Calculated properties

DFT-r2SCAN predicts that silver subfluoride (Ag<sub>2</sub>F) has a reflectance (450 nm) of 20 %, a reflectance (550 nm) of 14 %, a reflectance (633 nm) of 65 % and a reflectance (650 nm) of 66 %.
DFT-r2SCAN predicts that AuRhZr in I4mm, #107 has a reflectance (450 nm) of 47 %, a reflectance (550 nm) of 43 %, a reflectance (633 nm) of 40 % and a reflectance (650 nm) of 39 %.